Task: estimate the r2SCAN+U result for cubic MoAgK2F6 (Fm-3m).
Answer: volume per atom 17 Å3/atom

Q: What does HSE give for orthorhombic HfTlCsO3 (Cmcm)?
A: The volume per atom is 23 Å3/atom.

Q: What does GGA-PBE give for orthorhombic Ta3Ti (Cmmm)?
A: The volume per atom is 18 Å3/atom.

Task: estimate the GGA-PBE result for orthorhombic MoErB4 (Cmmm).
Answer: volume per atom 10 Å3/atom